compound & symmetry & system & method & remark & result \\
\hline
MnTe2 & Cmcm & neutral C interstitial, 24-atom cell & LDA & - & N(E) within ~0.4 eV of E$_F$ 0.452 states/eV per atom; spin polarization around the Fermi energy -1.81 %; total magnetic moment per cell 0.202 Bohr magnetons; highest spin moment of any atom 3.190 Bohr magnetons \\
cubic Ac1 Sb1 & Fm$\bar{3}$m & - & r2SCAN+rVV10 & - & shortest Ac–Sb bond length 3.39 Å \\
orthorhombic Al1 Co4 Ge1 In2 & Pmmm & +4.5% biaxial strain in the (001) plane & LDA & - & N(E) within ~0.2 eV of E$_F$ 0.748 states/eV per atom; spin polarization around the Fermi energy 17.31 %; highest spin moment of any atom 0.527 Bohr magnetons \\
hexagonal Al1 Ga2 Sc6 & P$\bar{6}$2m & - & r2SCAN & - & product of resistivity and electron mean free path along the least favourable axis 73.9 ×10⁻¹⁶ Ω m²; current spin polarization 52 % \\
LaRh2Sn2 & P4/nmm & - & r2SCAN & - & ħω_ph at 50% of cumulative ρ(77 K) 8.0 meV \\
monoclinic F5 O1 S1 Sm3 & Pm & - & r2SCAN shifted to the HSE06 gap & - & static refractive index n(0) 1.88; optical dielectric constant 3.54; refractive index at 589 nm 1.92; long-wavelength Δn 0.073; birefringence at 589 nm 0.084; constringence 36 \\
monoclinic As1 La4 Se1 Te2 & P2/m & - & r2SCAN+rVV10 & - & C$_{46}$ 24.6 GPa \\
monoclinic Ca3 Pt1 Zn3 & C2/m & - & r2SCAN & metallic, and in good metals electrons carry most of the heat & ratio of bulk to shear moduli (K/G) 2.68; longitudinal sound velocity v$_L$ 3.58 km s⁻¹; transverse speed of sound 1.79 km s⁻¹; Debye velocity 2.00 km s⁻¹; characteristic Debye temperature Θ 208 K; theoretical minimum κ$_L$ 0.48 W/(m·K) \\
monoclinic Ag2 As1 K1 S1 Se3 & Cm & - & r2SCAN+rVV10 & - & electric field gradient (EFG) V$_{zz}$ at arsenic nuclei 1.66 ×10²¹ V/m²; asymmetry parameter of the electric field gradient at As 0.56; absolute value of the nuclear quadrupole coupling constant of arsenic 12.5 MHz; highest NQR transition frequency for As 6.56 MHz; electric field gradient (EFG) V$_{zz}$ at sulfur nuclei 19.1 ×10²¹ V/m²; asymmetry parameter of the electric field gradient at S 0.51 \\
non-crystalline (TiO$_2$)$_{0.619}$(BaO)$_{0.276}$(Nb$_2$O$_5$)$_{0.077}$(Ga$_2$O$_3$)$_{0.028}$ & - & - & r2SCAN+rVV10 & a learned potential made the glass & gravimetric density 4.544 g/cm³; modulus of elasticity 83.586 GPa; average cation coordination 6.220; mean bond length ⟨d⟩ 2.244 Å; ΔE$_{form}$ -3.262 eV/atom \\
triclinic Ba9 C1 N10 Nb2 O1 & P$\bar{1}$ & - & r2SCAN & - & ratio of bulk to shear moduli (K/G) 2.32; longitudinal sound velocity v$_L$ 4.13 km s⁻¹; transverse speed of sound 2.16 km s⁻¹; Debye velocity 2.41 km s⁻¹; characteristic Debye temperature Θ 262 K; theoretical minimum κ$_L$ 0.63 W/(m·K) \\
rhombohedral Pd2 Y3 Zn7 & R$\bar{3}$m & - & r2SCAN & - & average interband dielectric loss factor ε″ over the 800–2500 nm band 49 \\